First-principles data

1. Zn2Sn (Cmcm): r²SCAN R(450 nm) 84 %, R(550 nm) 83 %, R(633 nm) 83 %, R(650 nm) 83 %
2. Ag2HgGeTeS3 (Cm, #8), free carriers (electrons): HSE06 with spin–orbit coupling peak thermoelectric power factor per relaxation time at 300 K 1.5 ×10¹⁰ W/(m K² s), peak thermoelectric power factor per relaxation time at 600 K 4.2 ×10¹⁰ W/(m K² s), peak thermoelectric power factor per relaxation time at 900 K 12 ×10¹⁰ W/(m K² s)
3. CdO (cadmium(II) oxide) (F-43m, #216), at 300 K: r²SCAN cutoff frequency for 50% of the phonon heat transport in 100 nm grains 64 cm⁻¹, cutoff frequency for 90% of the phonon heat transport in 100 nm grains 152 cm⁻¹
4. Ca3Zn2CdS3Se3 (Cm): MACE-MPA-0 (machine-learned potential) mean atomic volume 27.1 A^3/atom